Computed values

r²SCAN gives Co2Ir (space group #191) a hyperbolic window width of 0.00 eV and an average interband dielectric loss factor ε″ over the 800–2500 nm band of 42.
r²SCAN+rVV10 predicts that Ba2CaI6 (space group #14) has a ρ_calc of 4.74 g/cm³, an energy relative to competing phases of 10 meV per atom and a cohesive energy of 3.71 eV atom⁻¹.
r²SCAN with HSE06 band edges gives vanadium on the Zn site in CaZnOS (space group #186) (in the growth environment that most promotes this defect) (remark: further charges may be stable) a formation energy in the -3 charge state with the Fermi level at the valence band maximum of 14.88 eV.
MACE-MPA-0 (a learned potential that was trained on PBE), at its own relaxed structure and not DFT's gives Ir2S3 (space group #60) a formation enthalpy of -0.29 eV atom⁻¹. As measured, it has a formation enthalpy of -234 kJ/mol, or -0.485 eV/atom.
r²SCAN predicts that Ca2Ag3Ga2 (space group C2/m) has a resistivity–mean free path product along the worst axis of 41.5 ×10⁻¹⁶ Ω m².
r²SCAN+rVV10 predicts that Tl4Ce3NpS8 (space group #166) has a Np–S nearest-neighbor distance of 2.82 Å, a Ce–S nearest-neighbor distance of 2.86 Å and a Tl–S nearest-neighbor distance of 3.24 Å.
HSE06 predicts that the Na–Al complex (NaMg–AlMg) in MgO (space group #225) has a total magnetic moment in charge state 0 of 0 Bohr magnetons.
r²SCAN predicts that As 3d core electrons in rock-salt ScAs (reference: arsenic, in space group 166) has a Fermi-referenced EB of 39.94 eV, a core-level shift of -1.76 eV, an initial-state core-level shift of -2.07 eV and a screening contribution to the core-level shift of 0.31 eV.
r²SCAN+U gives CeCrSbO6 (space group P-31c) a mean Bader charge on cerium atoms of 2.53 e, a mean Bader charge on chromium atoms of 1.90 e, a mean Bader charge on antimony atoms of 3.06 e and a mean Bader charge on oxygen atoms of -1.25 e.
r²SCAN gives AgWSbO6 (space group #163) (300 K) a median speed of heat-carrying phonons along the lowest-κ direction of 1.1 km s⁻¹ and a median heat-carrier lifetime in the least thermally conductive direction of 5.8 ps.
r²SCAN+rVV10 gives Cs2TlHCl6 (space group #107) a conduction-band density-of-states effective mass of 0.61 mₑ, an effective DOS Nc (T = 300 K) of 1.2e+19 cm^-3, a spacing of the two lowest CBs of 3.71 eV, an effective mass of holes of 2.9 mₑ, a hole DOS mass mdh of 9.5 mₑ and an effective density of states for holes at T = 300 K of 7.3e+20 cm^-3.
r²SCAN gives Ni3Ga2Al (space group #164) a mean Bader charge on nickel atoms of -0.79 e, a mean Bader charge on gallium atoms of 0.26 e and a mean Bader charge on aluminum atoms of 1.87 e.